## Rb2Sn2SbAs (P3m1)
r2SCAN+rVV10 results
calculated energy gap: 0.39 eV

## DyAl3(BO3)4 (R32)
HSE06 results
remark: 4f levels left out
calculated energy gap: 7.48 eV

## Sb4Te3Se3 (R3m)
HSE06 results
calculated energy gap: 0.25 eV
observed: Sb2Se1.5Te1.5 (alloy): optical gap 0.09 eV (optical properties)

## Pb2Bi2Se2S3 (P-3m1)
HSE06 results
calculated energy gap: 0.89 eV

## Na2Si6O13 (Aea2)
HSE06 results
calculated energy gap: 6.70 eV

## C14H10N4Te4 (P-1), at 1 GPa
HISS results
calculated energy gap: 0.00 eV

## Rb2KPdF6 (I4/m)
r2SCAN results
calculated energy gap: 1.27 eV

## Ta4AlC2As (P-6m2)
r2SCAN results
calculated energy gap: 0.00 eV